Within DFT-PBEsol, tetragonal MgAu₂Bi(110) surface (P4/mmm) (film 4.8 angstroms in thickness) is found to have a surface energy of 0.68 J/m². Within DFT-HSE06, Au4SnSiBi4 (Pm) (-0.75% biaxial strain in the (001) plane) is found to have a volume of 26.1 Å³ per atom. Within DFT (LDA), Ni3In2Bi (P6/mmm) (P6/mmm order with 67% unlike pairs) (remark: doubtful: a label or description may not fit the structure that was computed) is found to have a density of states within about 0.4 eV of the Fermi level of 0.675 states/eV per atom. Within r²SCAN+SOC, electrons in Al2Si2O7 (C2/m) is found to have a Seebeck coefficient at 300 K (doping 1e+18 per cm³) of -384 μV/K, a Seebeck coefficient at 300 K (doping 1e+19 per cm³) of -195 μV/K and a Seebeck coefficient at 300 K (doping 1e+20 per cm³) of -59 μV/K. Within SG4, SrCu2O3 (Cmmm) is found to have a density of states within about 0.4 eV of the Fermi level of 0.305 states/eV per atom. Sr2Au6Ga (Fm-3m) was studied in DFT-r2SCAN, where its field gradient Vzz (Sr) equals 0.00 ×10²¹ V/m² and its field gradient Vzz (Ga) equals 0.00 ×10²¹ V/m². Conduction-band electrons in tetragonal Ag₅BiF₈ (I4̄m2) was studied in HSE06+SOC, where its Seebeck coefficient at 900 K (doping 1e+18 per cm³) equals -704 μV/K, its Seebeck coefficient at 900 K (doping 1e+19 per cm³) equals -506 μV/K, its Seebeck coefficient at 900 K (doping 1e+20 per cm³) equals -309 μV/K and its Seebeck coefficient at 900 K (doping 1e+21 per cm³) equals -123 μV/K. Within r²SCAN+rVV10 with HSE06 band edges, aluminum antimonide (111)B/indium phosphide (111)A, lattice match 3 is found to have a valence offset (film less substrate) of 0.749 eV and a conduction offset (film less substrate) of 0.922 eV. Within DFT-r2SCAN, hexagonal MgNi₆Si₆ (P6/mmm) is found to have a bulk modulus of 181 GPa. Within DFT-HSE06, monoclinic InSnF₇ (P2₁/c) is found to have an electronic permittivity of 2.25, a refractive index of 1.50, a birefringence of 0.008, a reflectance below the gap of 0.040 and an electronic polarisability of 8.42 Å³ per formula unit. orthorhombic Ca₆MgCu₂ (Immm) was studied in DFT-r2SCAN, where its electrons per atom (filled shells, Cu 3d) equals 9.9 and its band centre from the Fermi level (filled shells, Cu 3d) equals -2.93 eV. Within DFT-r2SCAN, hexagonal CaYPd₄Ga₂ (P6̄m2) (remark: metallic, and in good metals electrons carry most of the heat) is found to have an electronic thermal conductivity by Wiedemann Franz at 300 K of 47 W/(m K), a bulk over shear modulus of 2.59, a longitudinal sound speed of 4.16 km/s, a transverse sound speed of 2.10 km/s, a mean sound speed of 2.35 km/s, a Debye temperature of 263 K and a minimum lattice thermal conductivity of 0.65 W/(m K). trigonal Cd₃SeTe₂ (P3̄m1) was studied in DFT-HSE06, where its density of states within about 0.2 eV of the Fermi level equals 0.201 states/eV per atom. A copper atom occupying an aluminum lattice site in trigonal Co₂AlSi₂ (P3̄m1) (1 out of 6) was studied in MACE-MPA-0 (machine-learned potential), where its substitution energy equals 1.23 eV. a-HfAlTiOx (Hf:Al:Ti = 53:39:8) was studied in r²SCAN+rVV10 (remark: a learned potential made the glass), where its Cahill-Pohl minimum thermal conductivity at 300 K equals 1.1 W/(m K), its Cahill-Pohl minimum thermal conductivity at high temperature equals 1.2 W/(m K), its longitudinal speed of sound equals 5.52 km/s and its transverse speed of sound equals 2.90 km/s. The oxygen vacancy in tetragonal tribarium silicate (I4/mcm) (on the 4c site with fractional coordinates (0, 0, 0)) was studied in r²SCAN with HSE06 band edges (remark: further charges may be stable), where its zero phonon line (hole capture at charge +1) equals 2.52 eV, its relaxation energy (hole capture at charge +1) equals 0.77 eV, its mean phonon energy (hole capture at charge +1) equals 43 meV, its lower bound on the Huang Rhys factor (hole capture at charge +1) equals 18.1, its classical barrier to nonradiative capture (hole capture at charge +1) equals 0.99 eV and its emission peak if radiative (hole capture at charge +1) equals 1.74 eV. triclinic lithium cadmium borate (P1̄) was studied in DFT-HSE06, where its calculated band gap equals 4.26 eV. Within DFT-r2SCAN, monoclinic CsZr₁₀O₄N₈ (P2₁/m) is found to have a shear modulus of 53 GPa and a Young's modulus of 141 GPa. Within HISS, monoclinic BaAg₃Sb₂(110) surface (C2/m) (film 13.2 angstroms in thickness) is found to have a calculated band gap of 0.00 eV. monoclinic Cs₂In₃I₂Br₃ (C2/m) was studied in SevenNet-0 (machine-learned potential) (remark: doubtful: it relaxed to a cell whose proportions differ from the given one's by over 8%), where its shear modulus (Hill average) equals 3.05 GPa, its Young's modulus (Hill average) equals 8.15 GPa, its Poisson's ratio (Hill average) equals 0.335, its longitudinal speed of sound in a polycrystal equals 1.762 km/s, its transverse speed of sound in a polycrystal equals 0.878 km/s and its elastic Debye temperature equals 81.69 K. Within DFT-r2SCAN, tetragonal Mn₆Fe₇ (I4/mmm) is found to have a volume of 12.9 Å³ per atom. A lithium atom occupying a magnesium lattice site in cubic Mg₆ZrO₈ (Fm3̄m) (in the growth limit that most favours this defect) was studied in r²SCAN with HSE06 band edges (remark: further charges may be stable; The perfect crystal gains by a distortion that a defect or a carrier set off in another calculation, so it is probably unstable at 0 K, and these numbers are for the undistorted form), where its formation energy with Fermi level in mid gap equals -0.66 eV. Within DFT (LDA), rhombohedral C₃H₁₂AlN (R3m) is found to have a calculated smallest direct gap of 5.250 eV. cubic SrBi₃ (Pm3̄m) was studied in r²SCAN+rVV10, where its bulk modulus equals 48 GPa. Within r²SCAN+rVV10, C8H5CuN2O2 (P21/c) is found to have an elastic constant (C46) of -3.1 GPa. Within DFT-r2SCAN, tetragonal TiAgAuIn (I4̄m2) is found to have a shear modulus of 30.6 GPa, a Young's modulus of 84.5 GPa, a Poisson ratio of 0.38, a density of 10.7 g/cm³, a hydrostatic bulk modulus of 118 GPa and a universal anisotropy index of 7.7. monoclinic VAs₂O₇ (P2₁) (at T = 300 K) was studied in r²SCAN+U, where its frequency below which heat is carried (50%) equals 56 cm-1 and its frequency below which heat is carried (90%) equals 233 cm-1. Within DFT-PBEsol, monoclinic Cs₂SiS₃ (C2/m) is found to have a volume of 32.4 Å³ per atom. Within r²SCAN+U, tetragonal Co₂FeF₆ (P4₂/mnm) is found to have a rms displacement along one axis at 298 K (Co) of 0.081 Å, a rms displacement along one axis at 298 K (Fe) of 0.082 Å and a rms displacement along one axis at 298 K (F) of 0.109 Å. Within r²SCAN with HSE06 band edges, S on N's site in SrSi7N10 (Pc) (site 2a at 0.2 0.16 0.33) is found to have a transition level above valence band (+1/-1) of 3.66 eV and a transition level below conduction band (+1/-1) of 1.67 eV. Sc3PdCu8 (R-3m) (spin-orbit: if heavy) was studied in phonons alone in r²SCAN, at 300 K, where its phonon-limited resistivity at 300 K equals 28.84 μΩ cm and its mean free path of electrons at 300 K in r2SCAN, with any correction for spin-orbit coupling equals 4.6 nm. monoclinic Rb₃LaAc₂S₆ (C2/m) was studied in r²SCAN+rVV10, where its energy above hull equals 3 meV/atom, its cohesive energy equals 4.92 eV/atom, its density equals 4.54 g/cm³ and its formation energy with spin-orbit coupling equals -2.182 eV/atom.